Calculated properties

GaAu2Cu5 in #139; r²SCAN; width of hyperbolic range: 0.00 eV; mean interband ε2 from 800 to 2500 nm: 27
Cu7Ca3Ge4 in #44; r²SCAN; width of hyperbolic range: 0.00 eV; mean interband ε2 from 800 to 2500 nm: 29
Y2PdCu4Ga3 in P-4m2; r²SCAN; width of hyperbolic range: 0.00 eV; mean interband ε2 from 800 to 2500 nm: 47
InHgNa in #187; r²SCAN; width of hyperbolic range: 0.43 eV; mean interband ε2 from 800 to 2500 nm: 12
Sn4Zn3RhBa2 in #115; r²SCAN; width of hyperbolic range: 0.00 eV; mean interband ε2 from 800 to 2500 nm: 33
IrCaSi3 in #107; r²SCAN; width of hyperbolic range: 0.00 eV; mean interband ε2 from 800 to 2500 nm: 44
AuScY2O in #123; r²SCAN; width of hyperbolic range: 0.00 eV; mean interband ε2 from 800 to 2500 nm: 22
Zr5Te in C2/m; r²SCAN; width of hyperbolic range: 0.00 eV; mean interband ε2 from 800 to 2500 nm: 44
Zn8Mg3Y in #160; r²SCAN; width of hyperbolic range: 0.00 eV; mean interband ε2 from 800 to 2500 nm: 73
SnNi in #191; r²SCAN; width of hyperbolic range: 0.00 eV; mean interband ε2 from 800 to 2500 nm: 34
IrNiLa2 in #11; r²SCAN; width of hyperbolic range: 0.00 eV; mean interband ε2 from 800 to 2500 nm: 28
AlZn5 in #123; r²SCAN; width of hyperbolic range: 0.00 eV; mean interband ε2 from 800 to 2500 nm: 67
Th2OsZn in P21/m; r²SCAN; width of hyperbolic range: 0.00 eV; mean interband ε2 from 800 to 2500 nm: 53
Fe3ScB2 in #191; r²SCAN; width of hyperbolic range: 0.00 eV; mean interband ε2 from 800 to 2500 nm: 39
Ba3Zn2In2 in C2/m; r²SCAN; width of hyperbolic range: 0.00 eV; mean interband ε2 from 800 to 2500 nm: 31
Al2AuSr in #63; r²SCAN; width of hyperbolic range: 0.00 eV; mean interband ε2 from 800 to 2500 nm: 38
Sn2In3 in #166; r²SCAN; width of hyperbolic range: 0.00 eV; mean interband ε2 from 800 to 2500 nm: 64
ZnRh12V6 in #148; r²SCAN; width of hyperbolic range: 0.00 eV; mean interband ε2 from 800 to 2500 nm: 81
Zn4Pd4Mg5 in #87; r²SCAN; width of hyperbolic range: 0.00 eV; mean interband ε2 from 800 to 2500 nm: 46
AgLa6Se5 in #12; r2SCAN+rVV10; width of hyperbolic range: 0.00 eV; mean interband ε2 from 800 to 2500 nm: 32
SrCoNiAs2 in I-4m2; r²SCAN; width of hyperbolic range: 0.00 eV; mean interband ε2 from 800 to 2500 nm: 22
Ni5Al2 in Cccm; r²SCAN; width of hyperbolic range: 0.00 eV; mean interband ε2 from 800 to 2500 nm: 52
Pd2BaSi in #166; r²SCAN; width of hyperbolic range: 0.88 eV; mean interband ε2 from 800 to 2500 nm: 7.7
CuPd3La4 in #25; r²SCAN; width of hyperbolic range: 0.00 eV; mean interband ε2 from 800 to 2500 nm: 26